Calculated properties

Within r²SCAN, Ca9In3O2 (space group C2/m) is found to have a formation energy from the elements of -1.22 eV per atom. Within HSEsol, NbNi2Si2 (space group I4/mmm) is found to have a minimum optical phonon frequency ω_min at the Γ point (imaginary modes negative) of 168.2 cm⁻¹. Within PET-MAD-S 1.6+D3(BJ) (machine-learned potential), C4H3BrN2 (space group P21/c) (at 3 GPa) is found to have a minimum optical phonon frequency ω_min at the Γ point (imaginary modes negative) of 27.57 cm⁻¹. Interstitial O in HfW2O8 (space group P213) was studied in r2SCAN with HSE06 band edges, where its no-phonon line energy for electron trapping by the defect in charge state -1 equals 3.01 eV, its Franck-Condon shift dFC for capture of an electron by a center of charge -1 equals 1.63 eV, its average phonon energy for electron capture in charge state -1 equals 56 meV, its lower bound on the Huang–Rhys factor S for electron capture in charge state -1 equals 29.3, its classical electron capture barrier for charge state -1 equals 0.29 eV and its vertical emission energy for radiative electron capture by the -1 state equals 1.37 eV. Within r²SCAN, AcMgPtZn2 (space group Imm2) is found to have a N_6d(EF) of Ac in states/(eV·Ac atom) of 0.93, a N_5f(EF) of Ac in states/(eV·Ac atom) of 0.20, a N_5d(EF) of Pt in states/(eV·Pt atom) of 0.19 and a N_3d(EF) of Zn in states/(eV·Zn atom) of 0.008. Zr2InN(0001) [P6_3/mmc] deposited on MgSb2O6(001) [P4_2/mnm] was studied in r2SCAN+rVV10 (remark: this method failed a lab check: work of separation), where its work of separation (WoS) equals 5.87 J m⁻². Within PET-OMat-S (machine-learned potential), neutral antisite carbon on the nitrogen sublattice (site 3 of 3) in Hf4ZrC2N3 (space group I4mm, No. 107) (50-atom cell, μi = μi(pure element)) is found to have a formation energy of 1.39 eV. Within r2SCAN+U, Cs4Mn3F10 (space group I4/mmm, No. 139) is found to have a Mn–F nearest-neighbor distance of 2.09 Å and a Cs–F nearest-neighbor distance of 3.06 Å. CeNdGeCl2 (space group P3m1, No. 156) was studied in r2SCAN+rVV10, where its electron density-of-states effective mass equals 0.99 m_0, its conduction-band effective DOS at 300 K equals 2.5e+19 cm⁻³, its E(next same-spin CB) − E(lowest CB) equals 0.00 eV, its density-of-states mass md* for holes equals 21 m_0, its VB effective density of states at 300 K equals 2.5e+21 cm⁻³ and its valence-band separation Ev1 − Ev2 within the VBM spin channel equals 0.00 eV. CaYZnIn (space group F-43m) was studied in r²SCAN, where its average Bader volume per Ca atom equals 14.6 Å^3, its average Bader volume per Y atom equals 19.2 Å^3, its average Bader volume per Zn atom equals 29.3 Å^3 and its average Bader volume per In atom equals 38.8 Å^3. Within r²SCAN, Cs2PtU3O12 (space group R-3m) is found to have a 5p-projected electron count per Cs site in the occupied bands of 5.9, an occupied Cs 5p band center relative to the valence band maximum of -7.24 eV, a 5d-projected electron count per Pt site in the occupied bands of 7.4, an occupied Pt 5d band center relative to the valence band maximum of -3.66 eV, a 6d-projected electron count per U site in the occupied bands of 1.7 and an occupied U 6d band center relative to the valence band maximum of -3.76 eV. Cs3UF8 (space group P6_3mc, No. 186) was studied in r2SCAN+U, where its electric field gradient Vzz at Cs equals -6.19 ×10²¹ V/m², its asymmetry parameter η of the Cs EFG tensor equals 0.00, its absolute value of the nuclear quadrupole coupling constant of cesium equals 0.514 MHz and its highest NQR transition frequency for Cs equals 0.110 MHz.